Simulation summary

Nb-V-Au compound NbVAu10 (#12) by HSE06 hybrid DFT (remark: not the ground state) -> net magnetization 0.1 μB per atom
lutetium silver copper oxide (Lu2AgCuO4) (#187) by r2SCAN meta-GGA -> net magnetization 0.0 μB per atom